Simulation summary

When Pt3Sn2 (space group #63) is calculated with r²SCAN, the volume of the conventional unit cell (Z = 4) is 377.8 Å³ and the volume per atom is 18.89 Å³.
We ran PBEsol on AgPd3AuSn (space group #1) and found that its volume of the conventional unit cell is 96.86 Å³ and its number of formula units Z is 1.